Simulation summary

Compound & Symmetry & Method & Remark & Bulk over shear modulus & Longitudinal sound speed [km/s] & Transverse sound speed [km/s] & Mean sound speed [km/s] & Debye temperature [K] & Minimum lattice thermal conductivity [W/(m K)] \\
\hline
ZrNiIr & P63/mmc, no. 194 & DFT (r2SCAN) & metallic, and in good metals electrons carry most of the heat & 3.12 & 5.00 & 2.37 & 2.66 & 322 & 0.89 \\
HfNiSi & Pnma, no. 62 & DFT (r2SCAN) & metallic, and in good metals electrons carry most of the heat & 1.60 & 5.76 & 3.36 & 3.73 & 456 & 1.2 \\